DFT results

Task: estimate the HSE06 hybrid DFT result for beta-NaFeO2-type ZnGeN2.
Answer: lattice thermal conductivity in HSE06 at 300 K in the best direction 66.43 W/(m K)